When La13Cs11N2Se3S20 (space group #6) is calculated with DFT-r2SCAN, the unit cell volume (Z = 1) is 1558 Å³ and the volume per atom is 31.79 Å³.